Ca6Se3O2 (C2/m), +1% biaxial strain in the (001) plane
functional: LDA
lowest optical phonon at the zone centre (negative if imaginary): 77.43 cm⁻¹

Ti3Rh4Ni (P4/mmm)
functional: PET-OMat-S (machine-learned potential)
lowest optical phonon at the zone centre (negative if imaginary): 83.10 cm⁻¹